According to r2SCAN, Zr₃ZnN in Pm-3m has a distance to the convex hull of 108 meV atom⁻¹, an E_coh per atom of 5.57 eV/atom, a DOS at the Fermi level of 0.45 per eV per atom, a Sommerfeld constant without mass enhancement of 5.25 mJ/(mol K²) and a density of 6.72 g/cc.

At the r2SCAN level, Hf₅NiSn₃ in P6₃/mcm shows a distance to the convex hull of 42 meV atom⁻¹, an E_coh per atom of 5.59 eV/atom, a DOS at the Fermi level of 0.79 per eV per atom, a Sommerfeld constant without mass enhancement of 16.74 mJ/(mol K²), a density of 11.89 g/cc and a formation energy E_f calculated with spin–orbit coupling (SOC) of -0.457 eV/atom.

At the r2SCAN level, ScRuRhGa in Pmmm shows a distance to the convex hull of 0.0 meV atom⁻¹, an E_coh per atom of 5.44 eV/atom, a DOS at the Fermi level of 0.40 per eV per atom, a Sommerfeld constant without mass enhancement of 3.76 mJ/(mol K²) and a density of 8.98 g/cc.

According to r2SCAN, Ni₂PtSe₄ in P-1 has a distance to the convex hull of 72 meV atom⁻¹, an E_coh per atom of 3.91 eV/atom, a DOS at the Fermi level of 0.53 per eV per atom, a Sommerfeld constant without mass enhancement of 8.75 mJ/(mol K²), a density of 8.14 g/cc and a formation energy E_f calculated with spin–orbit coupling (SOC) of -0.317 eV/atom.

According to r2SCAN, YMgAgGa in F-43m has a distance to the convex hull of 50 meV atom⁻¹, an E_coh per atom of 3.32 eV/atom, a DOS at the Fermi level of 0.32 per eV per atom, a Sommerfeld constant without mass enhancement of 2.96 mJ/(mol K²) and a density of 5.87 g/cc.

According to r2SCAN+rVV10, Sr₈Bi₅S in I-4 has a distance to the convex hull of 47 meV atom⁻¹, an E_coh per atom of 3.51 eV/atom, a DOS at the Fermi level of 0.51 per eV per atom, a Sommerfeld constant without mass enhancement of 16.7 mJ/(mol K²), a density of 5.95 g/cc and a formation energy E_f calculated with spin–orbit coupling (SOC) of -1.271 eV/atom.

At the r2SCAN level, CaCu₄Au in F-43m shows a distance to the convex hull of 77 meV atom⁻¹, an E_coh per atom of 3.72 eV/atom, a DOS at the Fermi level of 0.45 per eV per atom, a Sommerfeld constant without mass enhancement of 6.36 mJ/(mol K²), a density of 9.18 g/cc and a formation energy E_f calculated with spin–orbit coupling (SOC) of -0.210 eV/atom.

At the r2SCAN level, MgAg6Al6 in P6/mmm shows a distance to the convex hull of 59 meV atom⁻¹, an E_coh per atom of 3.13 eV/atom, a DOS at the Fermi level of 0.21 per eV per atom, a Sommerfeld constant without mass enhancement of 6.4 mJ/(mol K²) and a density of 6.19 g/cc.

According to r2SCAN, kappa-phase Hf₉Mo₄Ge has a distance to the convex hull of 0.0 meV atom⁻¹, an E_coh per atom of 6.21 eV/atom, a DOS at the Fermi level of 0.57 per eV per atom, a Sommerfeld constant without mass enhancement of 18.9 mJ/(mol K²), a density of 12.18 g/cc and a formation energy E_f calculated with spin–orbit coupling (SOC) of -0.233 eV/atom.

At the r2SCAN level, Pt₅Ag₇ in Pm shows a distance to the convex hull of 33 meV atom⁻¹, an E_coh per atom of 4.08 eV/atom, a DOS at the Fermi level of 0.40 per eV per atom, a Sommerfeld constant without mass enhancement of 11.4 mJ/(mol K²), a density of 14.72 g/cc and a formation energy E_f calculated with spin–orbit coupling (SOC) of -0.022 eV/atom.

At the r2SCAN level, Ta₂Ru₃Rh₃ in Pmmm shows a distance to the convex hull of 27 meV atom⁻¹, an E_coh per atom of 6.82 eV/atom, a DOS at the Fermi level of 0.89 per eV per atom, a Sommerfeld constant without mass enhancement of 16.72 mJ/(mol K²), a density of 13.98 g/cc and a formation energy E_f calculated with spin–orbit coupling (SOC) of -0.432 eV/atom.

At the r2SCAN level, BaRh₂Ga₅ in Immm shows a distance to the convex hull of 35 meV atom⁻¹, an E_coh per atom of 3.99 eV/atom, a DOS at the Fermi level of 0.42 per eV per atom, a Sommerfeld constant without mass enhancement of 7.92 mJ/(mol K²) and a density of 7.26 g/cc.